Ce2PaO6 (P-3m1) / r²SCAN / states at Fermi level with spin-orbit coupling: 0.61 per eV per atom
CrCoTe4 (P2/m, monoclinic) / r2SCAN+rVV10 / states at Fermi level with spin-orbit coupling: 0.50 per eV per atom
ScHfP2 (R-3m) / r²SCAN / states at Fermi level with spin-orbit coupling: 0.35 per eV per atom / cohesive energy with spin-orbit coupling: 5.77 eV/atom
CuWTi2 (P4/mmm, tetragonal) / r²SCAN / states at Fermi level with spin-orbit coupling: 0.96 per eV per atom / cohesive energy with spin-orbit coupling: 5.24 eV/atom
Zn13Ir (C2/m, monoclinic) / r²SCAN / states at Fermi level with spin-orbit coupling: 0.20 per eV per atom / cohesive energy with spin-orbit coupling: 1.94 eV/atom
Pt2NiCa2 (Immm, orthorhombic) / r²SCAN / states at Fermi level with spin-orbit coupling: 0.38 per eV per atom / cohesive energy with spin-orbit coupling: 4.56 eV/atom
Mg6RhBi2 (Immm) / r2SCAN+rVV10 / states at Fermi level with spin-orbit coupling: 0.25 per eV per atom
Au2La8C (C2/m, monoclinic) / r²SCAN / states at Fermi level with spin-orbit coupling: 0.91 per eV per atom
AlAu6Sr12 (Im-3, cubic) / r²SCAN / states at Fermi level with spin-orbit coupling: 0.76 per eV per atom
Ga13Pt2 (P-1, triclinic) / r²SCAN / states at Fermi level with spin-orbit coupling: 0.30 per eV per atom
IrLa4S3 (I4/mmm, tetragonal) / r2SCAN+rVV10 / states at Fermi level with spin-orbit coupling: 0.96 per eV per atom / cohesive energy with spin-orbit coupling: 6.07 eV/atom
La2Ir3Al (R-3m) / r²SCAN / states at Fermi level with spin-orbit coupling: 0.34 per eV per atom / cohesive energy with spin-orbit coupling: 5.92 eV/atom
Sn2Ag2La (I4/mmm, tetragonal) / r²SCAN / states at Fermi level with spin-orbit coupling: 0.26 per eV per atom
KTe6 (C2/c, monoclinic) / r2SCAN+rVV10 / states at Fermi level with spin-orbit coupling: 0.14 per eV per atom
PbTh3C2 (P6_3/mmc, hexagonal) / r²SCAN / states at Fermi level with spin-orbit coupling: 0.46 per eV per atom
Hf2ZnB2 (Cmmm) / r²SCAN / states at Fermi level with spin-orbit coupling: 0.19 per eV per atom / cohesive energy with spin-orbit coupling: 5.93 eV/atom
Ir5RhHf6 (C2/m, monoclinic) / r²SCAN / states at Fermi level with spin-orbit coupling: 0.38 per eV per atom / cohesive energy with spin-orbit coupling: 7.15 eV/atom
Zn4Pt2Ca3 (C2/m, monoclinic) / r²SCAN / states at Fermi level with spin-orbit coupling: 0.46 per eV per atom / cohesive energy with spin-orbit coupling: 3.08 eV/atom
SnInYLa (Amm2, orthorhombic) / r²SCAN / states at Fermi level with spin-orbit coupling: 0.62 per eV per atom
RhPt2CuO6 (Cmmm, orthorhombic) / r²SCAN / states at Fermi level with spin-orbit coupling: 0.37 per eV per atom / cohesive energy with spin-orbit coupling: 4.33 eV/atom
Pt3Mn2Ti (Cmmm, orthorhombic) / r²SCAN / states at Fermi level with spin-orbit coupling: 0.47 per eV per atom / cohesive energy with spin-orbit coupling: 5.23 eV/atom
Pt2Y3 (R-3, rhombohedral) / r²SCAN / states at Fermi level with spin-orbit coupling: 0.97 per eV per atom / cohesive energy with spin-orbit coupling: 5.63 eV/atom
PdNi2Te2 (C2/c, monoclinic) / r²SCAN / states at Fermi level with spin-orbit coupling: 0.65 per eV per atom
TiHfN (C2/m, monoclinic) / r²SCAN / states at Fermi level with spin-orbit coupling: 0.78 per eV per atom / cohesive energy with spin-orbit coupling: 6.53 eV/atom